Simulation summary

According to DFT-r2SCAN, Y2ScGe2 (P4/mbm) has an energy above hull of 36 meV/atom, a cohesive energy of 4.93 eV/atom, a states at Fermi level of 0.61 per eV per atom, an unenhanced Sommerfeld coefficient of 7.20 mJ/(mol K²) and a density of 5.33 g/cm³.
According to DFT-r2SCAN, Rb3Na2IrO6 (C2/m) has an energy above hull of 38 meV/atom, a cohesive energy of 3.69 eV/atom, a states at Fermi level of 0.52 per eV per atom, an unenhanced Sommerfeld coefficient of 14.8 mJ/(mol K²), a density of 5.24 g/cm³ and a formation energy with spin-orbit coupling of -1.320 eV/atom.